[DFT-PBEsol] Sr3Sc2Cu2O5Se2 in I4/mmm (remark: without LO-TO splitting): top zone-centre optical mode = 738 cm⁻¹
[DFT-r2SCAN] VNi4Pt3 in I4/mmm: unsigned quadrupole coupling constant (QCC) of Ni = 5.21 MHz, highest-frequency Ni NQR line = 2.95 MHz
[r2SCAN+rVV10] film of TaTe2(20-1) on cubic C(110): d_min (film–substrate) = 2.32 Å
[HSE06 + spin-orbit coupling] CdAl4Sb4S in R3m, holes: (PF/τ)_max (300 K) = 3.3 ×10¹⁰ W/(m K² s), (PF/τ)_max (600 K) = 9.3 ×10¹⁰ W/(m K² s), (PF/τ)_max (900 K) = 17 ×10¹⁰ W/(m K² s)
[r2SCAN+U] Ba3Cr2TaO9 in Ama2: E_f = -3.0 eV per atom
[r2SCAN+rVV10] CaIn2Te4 in I-4: in-plane electron effective mass m*ab = 0.33 mₑ, c-axis electron effective mass = 1.5 mₑ
[DFT-r2SCAN] N in place of C at the interface of TiC(111) on 4H-SiC(0001), 0.76×10¹⁴ per cm² (remark: the reference site may not be converged; an idealized interface; this method failed its lab check on Si and Ge): segregation energy referenced to the 4H-SiC interior (negative favours the interface) = -2.05 eV, interface segregation energy with respect to a bulk-like site in TiC = 0.21 eV
[DFT-r2SCAN] YInO3 in Pnma, -1.6% biaxial strain in the (010) plane: lowest optical phonon frequency at Γ (imaginary shown as negative) = 71.54 cm⁻¹, orientationally averaged electronic relative permittivity εr,∞ = 4.191, static refractive index n(0) averaged over directions = 2.047
[SevenNet-l3i5 (machine-learned potential)] Ge3Si6C in R3m, (11-20) slab, 5.6-Å-thick slab (remark: doubtful: the cells may differ in a second way, such as a distortion that only some of them made, so their differences needn't come from the stated change): surface energy per unit area = 0.6 J m⁻²
[r2SCAN+rVV10] I41md NbP(001) on P21/c HfO2(11-1): d_min (film–substrate) = 2.14 Å
[r2SCAN+rVV10 with HSE06 band edges] KI(100)/Ba2HfS4(001): valence band lineup (KI measured from Ba2HfS4) = -1.14 eV, conduction band lineup (KI measured from Ba2HfS4) = 1.95 eV
[DFT-r2SCAN] Ti4MnPd3 in P4/mmm: principal EFG component Vzz at the Mn site = 3.48 ×10²¹ V/m², (Vxx − Vyy)/Vzz at the Mn site = 0.00, unsigned quadrupole coupling constant (QCC) of Mn = 27.7 MHz, highest-frequency Mn NQR line = 8.32 MHz
[DFT-r2SCAN] Y2CoNiC in P4/mmm (remark: metallic, and in good metals electrons carry most of the heat): Pugh's ratio B/G = 1.93, longitudinal speed of sound = 5.68 km/s, vt = 3.14 km/s, average speed of sound = 3.50 km/s, Debye temp. = 404 K, amorphous limit of the lattice thermal conductivity = 1.0 W/(m K)
[r2SCAN+rVV10 with HSE06 band edges] La2SiO5(010)/Li2ZrF6(10-11): valence band lineup (La2SiO5 measured from Li2ZrF6) = 3.86 eV, conduction band lineup (La2SiO5 measured from Li2ZrF6) = 1.11 eV
[DFT-r2SCAN] LaGdS2 in R-3m: ρλ product along the least favorable axis = 15.1 ×10⁻¹⁶ Ω m²
[DFT-HSE06] cubic double perovskite Sr2GaSbO6, (100) slab, top layer Sr2O2, then GaSbO4, from the bulk band edges: surface EA = 2.1 eV
[DFT-r2SCAN] CuIrF6 in P-1: modulus of rigidity = 23.6 GPa, Young modulus = 59.3 GPa, negative ratio of transverse to axial strain = 0.26, density ρ = 6.32 g/cc, hydrostatic bulk modulus = 37.7 GPa, universal elastic anisotropy index = 2.2
[r2SCAN+rVV10 with dielectric-dependent hybrid r2SCAN band edges] ZnSiAs2(101)/ZnSnP2(101), coincidence cell 2 (remark: not checked against measurements): valence band lineup (ZnSiAs2 measured from ZnSnP2) = 0.19 eV, conduction band lineup (ZnSiAs2 measured from ZnSnP2) = 0.18 eV
[rVV10] C20H13Br2P in P-1: E_f = -0.1 eV per atom
[r2SCAN50] C40 CrSi2, [11-20] axis strained by +2%, remaining dimensions unchanged: calculated electronic band gap = 3.9 eV; vs experiment: unstrained CrSi2 (P6222): band gap 0.3 eV (300 K)
[DFT-HSE06] wurtzite GaN, missing nitrogen atom next to a sulfur-on-nitrogen substitution (v_N–S_N): (2+/+) thermodynamic transition level above the valence band edge = 2.38 eV, (2+/+) thermodynamic transition level below the conduction band edge = 0.82 eV, (+/0) thermodynamic transition level above the valence band edge = 2.51 eV, (+/0) thermodynamic transition level below the conduction band edge = 0.69 eV
[DFT-r2SCAN] Mg2Ir5SiB2 in P4/mbm: L* = 72, CIE 1976 a* coordinate = -1, b* (CIELAB color) = -1, C* = 2
[SevenNet-l3i5 (machine-learned potential)] Y3Ag2Al in P4/mmm: lowest optical phonon frequency at Γ (imaginary shown as negative) = 59.75 cm⁻¹
[r2SCAN+U] InAlVF6 in P312: ΔE_hull = 60 meV/atom, density ρ = 3.59 g/cc
[DFT-r2SCAN] V2Cr3Si in Cmmm: maximum on-site magnetic moment = 2.10 Bohr magnetons, volume magnetization μ0M = 0.56 T, magnitude of the spin polarisation P at the Fermi energy = 61 %
[r2SCAN+rVV10] Li2BaSiTe4 in I-42m: compression modulus = 30 GPa
[DFT-r2SCAN] Ag5In in C2/m: modulus of rigidity = 25.4 GPa, Young modulus = 70.2 GPa, negative ratio of transverse to axial strain = 0.38, density ρ = 10.1 g/cc, hydrostatic bulk modulus = 97.0 GPa, universal elastic anisotropy index = 2.2
[r2SCAN+rVV10] P-3m1 SrMg2As2(0001) on R-3m YOF(0001), fit 3: ideal work of separation (W_sep) = 0.431 J m⁻², d_min (film–substrate) = 2.05 Å, interface dipole potential step ΔV = 0.903 eV
[DFT-r2SCAN] Ni4Cu20Be22PbSn in P4mm (remark: the magnetic order is undecided): maximum on-site magnetic moment = 0.09 Bohr magnetons, volume magnetization μ0M = 0.00 T, magnitude of the spin polarisation P at the Fermi energy = 0.00 %, ferromagnetic stabilization energy relative to the lowest competing magnetic order = 0.0 meV per magnetic atom
[r2SCAN+rVV10 shifted to the HSE06 gap] CePmO2I2 in P4mm: long-wavelength limit of the optical refractive index n∞ = 1.97, ε_inf = 3.90, refractive index n (λ = 589 nm) = 2.01, optical anisotropy Δn in the long-wavelength limit = 0.084, birefringence at 589 nm = 0.090, V-number = 43
[DFT-r2SCAN] ordered Rb0.5K1.5OsO3 in P-3, 189Os Mössbauer spectrum: Os IS (vs. 189Ir source) = -2.64 mm/s
[DFT-r2SCAN] As2S5 in Pccn, (001) slab: E_vac − E_VBM = 6.0 eV